Calculated properties

* Re2SeTe3 [P3m1]: PBE+D3(BJ) (remark: another spin order may be lower) total spin moment 1.09 μB/formula unit